DFT results

r²SCAN predicts that YFe7Co5 (Imm2) has an Y 4d partial density of states at the Fermi level per eV per Y atom of 0.40, a Fe 3d partial density of states at the Fermi level per eV per Fe atom of 0.52 and a Co 3d partial density of states at the Fermi level per eV per Co atom of 0.57.
r²SCAN predicts that monoclinic SrRuO3 (strontium ruthenium oxide) (P2_1/m) (evaluated at temperature T = 300 K) has a phonon frequency at 50% of cumulative κ_lat (grain size 100 nm) of 103 cm^-1 and a phonon frequency at 90% of cumulative κ_lat (grain size 100 nm) of 253 cm^-1.
r2SCAN + spin-orbit coupling predicts that negative charge carriers (e⁻) in triclinic ordered AgCd0.5Zn1.5GaS4 (P1) has a maximum PF/τ at 300 K of 1.8 ×10¹⁰ W/(m K² s), a maximum PF/τ at 600 K of 4.8 ×10¹⁰ W/(m K² s) and a maximum PF/τ at 900 K of 8.5 ×10¹⁰ W/(m K² s).
r2SCAN+rVV10 with HSE06 band edges predicts that Dy_Tb in orthorhombic BaTb2S4 (barium terbium sulfide) (Pnma) (4c position, (x, y, z) = (0.08, 0.25, 0.9), growth chemical potentials minimizing the defect's E_form) has a formation energy E_f of the defect with charge +2 for a Fermi level at the top of the valence band of 0.64 eV and a formation energy E_f of the defect with charge 0 for a Fermi level at the top of the valence band of 0.01 eV.
r²SCAN predicts that pyrite-type MgSe2 (evaluated at temperature T = 600 K) has a phonon thermal conductivity (κph) of 3.0 W/(m K), an isotopically pure κph of 3.1 W/(m K), a κ_lat (grain size 100 nm) of 2.5 W/(m K), a lattice heat diffusivity of 1.7 mm²/s, an isochoric heat capacity per unit volume of 1.80 MJ/(m³ K) and a heat-capacity-weighted anharmonic linewidth-to-frequency ratio in percent of 3.4.
r²SCAN gives tetragonal Ni5SbAs (P4/mmm) (remark: metallic, and in good metals electrons carry most of the heat) a longitudinal wave speed cL of 5.10 km s⁻¹ and a κ_min of 0.96 W/(m K).
r²SCAN predicts that tetragonal intermetallic Ag4Zn (I4/m) has a C11 of 130 GPa, a C12 of 86.9 GPa, a C13 of 97.4 GPa, a C33 of 117 GPa, a C44 of 41.6 GPa and a C66 of 32.5 GPa.
r2SCAN+U gives trigonal MnRhAsO6 (P-31c) an E_form of -1.39 eV per atom.